glassy Si₀.₅₉Ta₀.₃₆Sr₀.₀₅O₁.₅N₀.₄₂; DFT-r2SCAN (remark: a learned potential made the glass); energy of formation per atom -2.446 eV per atom
glassy Sb₁₇Te₈₃ (at.%); r2SCAN+D3 (remark: a learned potential made the glass); energy of formation per atom 0.056 eV per atom
glassy Al₀.₅₉Si₀.₄₁O₀.₈₇N₀.₅₆; DFT-r2SCAN (remark: a learned potential made the glass); energy of formation per atom -2.226 eV per atom